Simulation summary

Compound, Space group, Theory, Remark, Result
Hf1 O6 Pb2 Ti1, Pmm2, HSE06, -, total magnetic moment 0.00 μB per formula unit
Pd5 Te2, C2/m, r2SCAN, -, net magnetic moment 0.00 μB per formula unit
infinite-layer SrFeO2, -, r2SCAN+U, -, total magnetic moment 0.00 μB per formula unit
Nb2TeSe2O12, C2, HSE06+D3, -, total spin moment per formula unit 0.00 μB
Fe1 Mg2 P2 Ru1, Ibam, r2SCAN, -, total spin moment 0.00 μB/formula unit
CaV2O6, C2/m, r2SCAN+U, -, net moment 0.00 μB/formula unit
SrRh2O6, P-31m, r2SCAN, other calculations of this phase find no net moment, net moment per formula unit 4.00 μB
Al1 Cr1 Ni1 O4, P2_1, r2SCAN+U, -, net moment per formula unit 1.00 μB